Simulation summary

Li<sub>9</sub>Mn<sub>4</sub>Ti<sub>3</sub>O<sub>16</sub> (#146); r2SCAN meta-GGA; energy of formation -2.5 eV per atom
CsMgAs (#129); DFT (PBE); density 3.97 g/cm³; cohesive energy 2.39 eV/atom